DFT results

Crystal & Space group & Method & Result \\
\hline
BaYAuTe$_2$Se & #63 & r²SCAN+rVV10 & principal EFG component V$_{zz}$ at the Te site 24.1 ×10²¹ V/m²; (V$_{xx}$ − V$_{yy}$)/V$_{zz}$ at the Te site 0.09; principal EFG component V$_{zz}$ at the Se site -12.4 ×10²¹ V/m²; (V$_{xx}$ − V$_{yy}$)/V$_{zz}$ at the Se site 0.98 \\
Sc$_3$Ag$_2$Zn$_3$ & #189 & r²SCAN & principal EFG component V$_{zz}$ at the Zn site 4.65 ×10²¹ V/m²; (V$_{xx}$ − V$_{yy}$)/V$_{zz}$ at the Zn site 0.81; absolute value of eQV_zz/h at the zinc nucleus 13.7 MHz; highest ν$_{NQR}$(Zn) 3.74 MHz \\
Er$_6$MnTe$_2$ & #189 & r²SCAN+rVV10 & principal EFG component V$_{zz}$ at the Mn site 2.38 ×10²¹ V/m²; (V$_{xx}$ − V$_{yy}$)/V$_{zz}$ at the Mn site 0.00; absolute value of eQV_zz/h at the manganese nucleus 19.0 MHz; highest ν$_{NQR}$(Mn) 5.69 MHz; principal EFG component V$_{zz}$ at the Te site -4.54 ×10²¹ V/m²; (V$_{xx}$ − V$_{yy}$)/V$_{zz}$ at the Te site 0.00 \\
Cs2UI6 & Fm-3m & r²SCAN+U & principal EFG component V$_{zz}$ at the Cs site 0.33 ×10²¹ V/m²; (V$_{xx}$ − V$_{yy}$)/V$_{zz}$ at the Cs site 0.00; absolute value of eQV_zz/h at the cesium nucleus 0.027 MHz; highest ν$_{NQR}$(Cs) 0.006 MHz; principal EFG component V$_{zz}$ at the I site 10.5 ×10²¹ V/m²; (V$_{xx}$ − V$_{yy}$)/V$_{zz}$ at the I site 0.12 \\
Cr3NiSb4 & P-3m1 & r²SCAN & principal EFG component V$_{zz}$ at the Ni site -2.02 ×10²¹ V/m²; (V$_{xx}$ − V$_{yy}$)/V$_{zz}$ at the Ni site 0.00; absolute value of eQV_zz/h at the nickel nucleus 7.90 MHz; highest ν$_{NQR}$(Ni) 3.95 MHz \\
KRa$_2$ReO$_6$ & #14 & r²SCAN & principal EFG component V$_{zz}$ at the Re site 1.70 ×10²¹ V/m²; (V$_{xx}$ − V$_{yy}$)/V$_{zz}$ at the Re site 0.76; absolute value of eQV_zz/h at the rhenium nucleus 79.9 MHz; highest ν$_{NQR}$(Re) 22.0 MHz \\
La$_2$IrInC & #123 & r²SCAN & principal EFG component V$_{zz}$ at the La site -21.8 ×10²¹ V/m²; (V$_{xx}$ − V$_{yy}$)/V$_{zz}$ at the La site 0.47; absolute value of eQV_zz/h at the lanthanum nucleus 109 MHz; highest ν$_{NQR}$(La) 22.7 MHz; principal EFG component V$_{zz}$ at the In site -3.30 ×10²¹ V/m²; (V$_{xx}$ − V$_{yy}$)/V$_{zz}$ at the In site 0.00 \\
Zn₃AsIBr₂ & Pm & r²SCAN+rVV10 & principal EFG component V$_{zz}$ at the As site 3.21 ×10²¹ V/m²; (V$_{xx}$ − V$_{yy}$)/V$_{zz}$ at the As site 0.94; absolute value of eQV_zz/h at the arsenic nucleus 24.2 MHz; highest ν$_{NQR}$(As) 13.7 MHz; principal EFG component V$_{zz}$ at the I site -26.7 ×10²¹ V/m²; (V$_{xx}$ − V$_{yy}$)/V$_{zz}$ at the I site 0.11 \\
BaGdNiFeO$_5$ & #99 & r²SCAN+U & principal EFG component V$_{zz}$ at the Fe site 1.55 ×10²¹ V/m²; (V$_{xx}$ − V$_{yy}$)/V$_{zz}$ at the Fe site 0.02 \\
monoclinic potassium hexafluoroyttrate & - & r²SCAN & principal EFG component V$_{zz}$ at the Y site 2.38 ×10²¹ V/m²; (V$_{xx}$ − V$_{yy}$)/V$_{zz}$ at the Y site 0.39 \\
YPb$_2$ & #63 & r²SCAN & principal EFG component V$_{zz}$ at the Y site 0.48 ×10²¹ V/m²; (V$_{xx}$ − V$_{yy}$)/V$_{zz}$ at the Y site 0.32 \\
YAgAs$_2$ & #129 & r²SCAN & principal EFG component V$_{zz}$ at the Y site 3.35 ×10²¹ V/m²; (V$_{xx}$ − V$_{yy}$)/V$_{zz}$ at the Y site 0.00; principal EFG component V$_{zz}$ at the Ag site 0.58 ×10²¹ V/m²; (V$_{xx}$ − V$_{yy}$)/V$_{zz}$ at the Ag site 0.00 \\
MgAu$_5$Bi & #123 & r²SCAN & principal EFG component V$_{zz}$ at the Mg site -0.07 ×10²¹ V/m²; (V$_{xx}$ − V$_{yy}$)/V$_{zz}$ at the Mg site 0.00; absolute value of eQV_zz/h at the magnesium nucleus 0.332 MHz; highest ν$_{NQR}$(Mg) 0.100 MHz; principal EFG component V$_{zz}$ at the Bi site 12.1 ×10²¹ V/m²; (V$_{xx}$ − V$_{yy}$)/V$_{zz}$ at the Bi site 0.00 \\
TiV$_8$ & #139 & r²SCAN & principal EFG component V$_{zz}$ at the Ti site -4.83 ×10²¹ V/m²; (V$_{xx}$ − V$_{yy}$)/V$_{zz}$ at the Ti site 0.70; absolute value of eQV_zz/h at the titanium nucleus 28.9 MHz; highest ν$_{NQR}$(Ti) 5.86 MHz \\
Au$_8$InGa$_2$ & #12 & r²SCAN & principal EFG component V$_{zz}$ at the In site -9.68 ×10²¹ V/m²; (V$_{xx}$ − V$_{yy}$)/V$_{zz}$ at the In site 0.04; absolute value of eQV_zz/h at the indium nucleus 181 MHz; highest ν$_{NQR}$(In) 30.1 MHz; principal EFG component V$_{zz}$ at the Ga site 2.86 ×10²¹ V/m²; (V$_{xx}$ − V$_{yy}$)/V$_{zz}$ at the Ga site 0.98 \\
Ag$_2$Au$_5$Al$_3$ & #15 & r²SCAN & principal EFG component V$_{zz}$ at the Ag site 3.52 ×10²¹ V/m²; (V$_{xx}$ − V$_{yy}$)/V$_{zz}$ at the Ag site 0.69 \\
VNi$_2$Al$_3$ & #123 & r²SCAN & principal EFG component V$_{zz}$ at the V site 1.39 ×10²¹ V/m²; (V$_{xx}$ − V$_{yy}$)/V$_{zz}$ at the V site 0.00; absolute value of eQV_zz/h at the vanadium nucleus 1.75 MHz; highest ν$_{NQR}$(V) 0.376 MHz; principal EFG component V$_{zz}$ at the Ni site 1.55 ×10²¹ V/m²; (V$_{xx}$ − V$_{yy}$)/V$_{zz}$ at the Ni site 0.00 \\
PdGeS$_3$ & #12 & r²SCAN+rVV10 & principal EFG component V$_{zz}$ at the Ge site -2.14 ×10²¹ V/m²; (V$_{xx}$ − V$_{yy}$)/V$_{zz}$ at the Ge site 0.14; absolute value of eQV_zz/h at the germanium nucleus 10.1 MHz; highest ν$_{NQR}$(Ge) 1.69 MHz \\
Mg$_4$RhPt$_2$Au & #166 & r²SCAN & principal EFG component V$_{zz}$ at the Rh site -1.06 ×10²¹ V/m²; (V$_{xx}$ − V$_{yy}$)/V$_{zz}$ at the Rh site 0.00 \\
K$_2$Ag$_2$GeBr$_6$ & #12 & r²SCAN+rVV10 & principal EFG component V$_{zz}$ at the K site -0.66 ×10²¹ V/m²; (V$_{xx}$ − V$_{yy}$)/V$_{zz}$ at the K site 0.11; absolute value of eQV_zz/h at the potassium nucleus 0.967 MHz; highest ν$_{NQR}$(K) 0.484 MHz; principal EFG component V$_{zz}$ at the Ag site 11.1 ×10²¹ V/m²; (V$_{xx}$ − V$_{yy}$)/V$_{zz}$ at the Ag site 0.59 \\
Zr$_4$SnGe & #124 & r²SCAN & principal EFG component V$_{zz}$ at the Ge site 13.7 ×10²¹ V/m²; (V$_{xx}$ − V$_{yy}$)/V$_{zz}$ at the Ge site 0.00; absolute value of eQV_zz/h at the germanium nucleus 65.0 MHz; highest ν$_{NQR}$(Ge) 10.8 MHz \\
TiNbPdZn & #99 & r²SCAN & principal EFG component V$_{zz}$ at the Zn site -2.56 ×10²¹ V/m²; (V$_{xx}$ − V$_{yy}$)/V$_{zz}$ at the Zn site 0.00; absolute value of eQV_zz/h at the zinc nucleus 7.54 MHz; highest ν$_{NQR}$(Zn) 2.26 MHz \\
HfVCo$_4$ & #216 & r²SCAN & principal EFG component V$_{zz}$ at the Hf site 0.00 ×10²¹ V/m²; principal EFG component V$_{zz}$ at the V site 0.00 ×10²¹ V/m²; principal EFG component V$_{zz}$ at the Co site -3.21 ×10²¹ V/m²; (V$_{xx}$ − V$_{yy}$)/V$_{zz}$ at the Co site 0.00; absolute value of eQV_zz/h at the cobalt nucleus 32.6 MHz; highest ν$_{NQR}$(Co) 6.98 MHz \\
ScFe$_2$Ge$_2$ & #139 & r²SCAN & principal EFG component V$_{zz}$ at the Ge site 4.18 ×10²¹ V/m²; (V$_{xx}$ − V$_{yy}$)/V$_{zz}$ at the Ge site 0.00; absolute value of eQV_zz/h at the germanium nucleus 19.8 MHz; highest ν$_{NQR}$(Ge) 3.30 MHz \\